DFT results

[r²SCAN] Cr1 Ir2 Ni1 [#139]: sizes of spin moments (with spin-orbit coupling, Cr) = 2.11 μB, sizes of spin moments (with spin-orbit coupling, Ni) = 0.78 μB, sizes of spin moments (with spin-orbit coupling, Ir) = 0.45 μB, net spin moment (with spin-orbit coupling) = 0.54 μB per formula unit
[r²SCAN] Cu2 H2 K1 O10 S2 [#12] (remark: without LO-TO splitting): top optical phonon = 3619 cm⁻¹
[r2SCAN+rVV10] Ag1 Cd2 Ga1 S2 Se2 [#6]: absorption of a small sphere in water (400 to 700 nm) = 4.4 μm²/μm³, absorption of a small sphere in water (700 to 1350 nm) = 1.6 μm²/μm³
[r2SCAN+rVV10 with HSE06 band edges] BeAl2O4(101) (Pnma) on top of ZnO(11-20) (P6_3mc): valence offset (film less substrate) = -1.56 eV, conduction offset (film less substrate) = 4.33 eV
[HSE06] N4 Nb1 Sc3 [#65]: calculated band gap = 0.0 eV
[r2SCAN+rVV10] S3 Sc1 Tl3 [#11]: energy above hull = 0.0 meV/atom, cohesive energy = 4.03 eV/atom, density = 6.85 g/cm³, formation energy with spin-orbit coupling = -1.052 eV/atom
[r²SCAN] C4 Mo1 Zr3 [#166]: calculated band gap = 0.0 eV
[strained cells' stresses (r2SCAN+rVV10)] MgAs2Te2Se2 [R-3m]: longitudinal modulus, as AMSET was given it = 72 GPa
[r²SCAN] Ga4 Pr9 [#87], (110) surface, Pr termination above Ga: surface energy = 1.0 J/m²
[r2SCAN + spin-orbit coupling] Co1 Pd2 Se2 [#72]: magnetic anisotropy constant = 0.25 MJ/m³, magnetic anisotropy energy = 0.12 meV per magnetic atom
[r2SCAN with HSE06's shift] tin indium aluminum oxide glass (In/(Sn+In+Al) = 0.23, Al/(Sn+In+Al) = 0.08) (remark: a learned potential made the glass): refractive index at 633 nm = 2.068
[r2SCAN with HSE06 band edges] O9 Te2 V2 [#14], antimony at the tellurium position, site 4e at 0.46 0.22 0.56, in the growth that favours it most: formation energy with Fermi level in mid gap = 1.18 eV
[r²SCAN] Ba1 Ca2 Si2 [#11]: sunlight absorbed by an opaque piece = 57 %, daylight through a 10 nm film = 26 %, width of hyperbolic range = 0.25 eV, mean interband ε2 from 800 to 2500 nm = 5.3
[r²SCAN] Hg1 In1 Mg6 [#187]: volume = 21 Å³ per atom
[r²SCAN] CaAl2As2O7 [R32], (10-14) surface, ending in O over Al, O and O: surface energy = 1.0 J/m²
[r²SCAN] Mo4 V1 [#12]: elastic constant (C46) = -33.5 GPa
[r²SCAN] Nd2 O2 Te1 [#139]: highest phonon frequency = 558 cm-1, highest longitudinal phonon frequency at gamma = 537 cm-1, mean phonon frequency = 234 cm-1, Debye temperature of the mean phonon frequency = 448 K, widest phonon gap = 112 cm-1, zero point energy = 43.5 meV/atom
[M06-SX] corundum-type In2O3 [#167]: calculated smallest direct gap = 3.068 eV [lab value: In2O3 (cubic, Ia-3): band gap = 2.8 eV (direct)]
[r2SCAN with HSE06 band edges] As3 Ga4 P1 [#215], phosphorus antisite on the gallium site: transition level above valence band (+2/+1) = 0.69 eV, transition level below conduction band (+2/+1) = 0.98 eV, transition level above valence band (+1/0) = 0.96 eV, transition level below conduction band (+1/0) = 0.70 eV, transition level above valence band (0/-1) = 1.60 eV, transition level below conduction band (0/-1) = 0.07 eV
[r2SCAN+rVV10] Te22.2O66.7Li2.8Nb8.3 glass (remark: a learned potential made the glass; this method failed its lab check; its conductivities tend to be low): Allen-Feldman thermal conductivity (100 K) = 0.305 W/(m K), Allen-Feldman thermal conductivity (150 K) = 0.399 W/(m K), Allen-Feldman thermal conductivity (200 K) = 0.466 W/(m K), Allen-Feldman thermal conductivity (250 K) = 0.515 W/(m K), Allen-Feldman thermal conductivity (400 K) = 0.597 W/(m K), Allen-Feldman thermal conductivity (500 K) = 0.623 W/(m K)
[Boltzmann equation in r2SCAN] Al6 Ba6 O18 Sr1 Yb2 [#58]: share of the lattice thermal conductivity that is tunnelling between modes at 600 K by the Boltzmann equation in r2SCAN = 47.00 %, mean width of the phonons, as a share of their frequency, at 600 K by the Boltzmann equation in r2SCAN = 5.30 %
[r²SCAN] belovite-type NaSr3Gd(PO4)3F: electron density of states mass = 39 m_e, effective density of conduction states at 300 K = 6.2e+21 per cm³, distance to the next conduction band of its spin = 0.00 eV, distance to the conduction bottom of the other spin = 1.23 eV, hole mass = 13 m_e, hole density of states mass = 15 m_e
[r²SCAN] 6H-ZnSe [#186]: largest shear thickness coupling k2 = 0.0 %, largest clamped film e31f = 0.03 C/m², largest harvesting figure = 0.01 GPa
[r²SCAN] MgScN [P4/nmm]: energy of formation = -0.6 eV per atom
[r²SCAN] Ga2 In6 Sr1 [#123]: field gradient Vzz (Sr) = 2.36 ×10²¹ V/m², field gradient's asymmetry (Sr) = 0.00, quadrupole coupling size (Sr) = 17.4 MHz, highest NQR line (Sr) = 2.90 MHz, field gradient Vzz (Ga) = -0.61 ×10²¹ V/m², field gradient's asymmetry (Ga) = 0.00
[r²SCAN] BaSrNi4Ge2 [P-6m2], (10-10) surface, ending in half a plane of BaNi2 over 2 Ge: work function = 2.9 eV
[r2SCAN+rVV10] AsP2 [C2/m]: exfoliation energy = 18.8 meV/Å², exfoliation energy = 79 meV/atom, layer states at Fermi level = 0.11 per eV per atom, layer work function = 5.56 eV, layer thickness between outermost nuclei = 2.66 Å
[r2SCAN+rVV10] As1 Bi2 Te1 [#166]: states at Fermi level with spin-orbit coupling = 0.41 per eV per atom
[r2SCAN+rVV10] Br6 Ni1 Sn1 [#163]: energy of formation = -0.7 eV per atom
[r²SCAN] Ga1 La4 Ni1 [#15]: absorption of a small sphere in water (400 to 700 nm) = 18 μm²/μm³, absorption of a small sphere in water (700 to 1350 nm) = 4.1 μm²/μm³
[r²SCAN] Cd2SeTe(110) covered by MoNi3: interface energy = 1.14 J/m²
[HSE06 + spin-orbit coupling] As1 Ba2 Ga1 Sn1 [#11], free holes: Seebeck coefficient at 300 K (doping 1e+18 per cm³) = 332 μV/K, Seebeck coefficient at 300 K (doping 1e+19 per cm³) = 178 μV/K, Seebeck coefficient at 300 K (doping 1e+20 per cm³) = 60 μV/K